| crystal | symmetry | functional | result |
|---|---|---|---|
| Li₈CoO₆ | P6₃cm, No. 185 | r2SCAN+U | mean Li on-site force constant 86 N/m; mean Co on-site force constant 477 N/m; mean O on-site force constant 181 N/m |
| CaZnP | C2/m | r²SCAN | mean Ca on-site force constant 82 N/m; mean Zn on-site force constant 86 N/m; mean P on-site force constant 111 N/m |
| MgIn2HfO6 | R3 | r²SCAN | mean Mg on-site force constant 145 N/m; mean In on-site force constant 263 N/m; mean Hf on-site force constant 373 N/m; mean O on-site force constant 196 N/m |
| BaPb₂(CO₃)₂F₂ | R-3m, No. 166 | r2SCAN+rVV10 | mean Ba on-site force constant 77 N/m; mean Pb on-site force constant 126 N/m; mean C on-site force constant 877 N/m; mean O on-site force constant 375 N/m; mean F on-site force constant 65 N/m |
| GdRuO₄ | P-1, No. 2 | r²SCAN | mean Gd on-site force constant 198 N/m; mean Ru on-site force constant 484 N/m; mean O on-site force constant 196 N/m |
| disodium peroxide | P-62m, No. 189 | r²SCAN | mean Na on-site force constant 73 N/m; mean O on-site force constant 168 N/m |
| AgMn₂GeTe₄ | I-42m, No. 121 | r2SCAN+rVV10 | mean Ag on-site force constant 50 N/m; mean Mn on-site force constant 88 N/m; mean Ge on-site force constant 116 N/m; mean Te on-site force constant 94 N/m |
| ZnBeTe₂ | Cm, No. 8 | r2SCAN+rVV10 | mean Zn on-site force constant 101 N/m; mean Be on-site force constant 92 N/m; mean Te on-site force constant 134 N/m |